When Pd₅B₂/AlN(0001̄) is calculated with r²SCAN, the specific interface energy γi is 1.85 J m⁻².
When GaMn in P2₁3, cubic (at 10 GPa) is calculated with HSE, the magnetization M is 1.71 μ_B/atom.